With r²SCAN+rVV10, we obtain for C13H10N2O4 in P-1 a shear modulus of 5.6 GPa, a Young's modulus of 14.6 GPa, a Poisson ratio of 0.31, a density of 1.58 g/cm³, a hydrostatic bulk modulus of 12.7 GPa and a universal anisotropy index of 1.8.
With r²SCAN, we obtain for SrDy2O4 in Pnma a shear modulus of 69.3 GPa, a Young's modulus of 175 GPa, a Poisson ratio of 0.26, a density of 7.76 g/cm³, a hydrostatic bulk modulus of 118 GPa and a universal anisotropy index of 0.21.
Calculations on cryolite-type Na3CrF6 with r²SCAN+rVV10 yield a shear modulus of 29 GPa and a Young's modulus of 75 GPa.
With r²SCAN, we obtain for Sc5AuIn4 in P4/mmm a shear modulus of 31.6 GPa, a Young's modulus of 83.2 GPa, a Poisson ratio of 0.31, a density of 6.70 g/cm³, a hydrostatic bulk modulus of 74.3 GPa and a universal anisotropy index of 3.4.
Calculations on Dy(SeO3)Cl in Pnma with r²SCAN yield a shear modulus of 22.3 GPa, a Young's modulus of 57.3 GPa, a Poisson ratio of 0.28, a density of 4.86 g/cm³, a hydrostatic bulk modulus of 34.2 GPa and a universal anisotropy index of 5.7.
With r²SCAN, we obtain for Sr2PdSi3 in P6/mmm a shear modulus of 44.7 GPa, a Young's modulus of 110 GPa, a Poisson ratio of 0.23, a density of 4.39 g/cm³, a hydrostatic bulk modulus of 65.7 GPa and a universal anisotropy index of 0.41.
With r²SCAN, we obtain for ZrCoB4 in Pbam a shear modulus of 189 GPa, a Young's modulus of 457 GPa, a Poisson ratio of 0.21, a density of 6.15 g/cm³, a hydrostatic bulk modulus of 262 GPa and a universal anisotropy index of 0.19.
With r²SCAN+rVV10, we obtain for Te2SO7 in Pmn21 a shear modulus of 24.7 GPa, a Young's modulus of 62.6 GPa, a Poisson ratio of 0.27, a density of 4.85 g/cm³, a hydrostatic bulk modulus of 38.1 GPa and a universal anisotropy index of 0.84. In experiments on it, the density is 4.61 g/cm³ (calculated from X-ray cell).
Calculations on CrCoAs in Pnma with r²SCAN yield a shear modulus of 68.9 GPa, a Young's modulus of 175 GPa, a Poisson ratio of 0.27, a density of 7.73 g/cm³, a hydrostatic bulk modulus of 128 GPa and a universal anisotropy index of 0.14.
Calculations on FrIBr2 in R-3m with r²SCAN+rVV10 yield a shear modulus of 7.4 GPa, a Young's modulus of 18.9 GPa, a Poisson ratio of 0.28, a density of 5.35 g/cm³, a hydrostatic bulk modulus of 14.0 GPa and a universal anisotropy index of 2.4.
With r²SCAN, we obtain for BeSiP2 in Pna21 a shear modulus of 75 GPa and a Young's modulus of 180 GPa.
Calculations on SrLa6Te8 in Fm-3m with r²SCAN+rVV10 yield a shear modulus of 26.2 GPa, a Young's modulus of 67.1 GPa, a Poisson ratio of 0.28, a density of 6.00 g/cm³, a hydrostatic bulk modulus of 50.4 GPa and a universal anisotropy index of 2.7.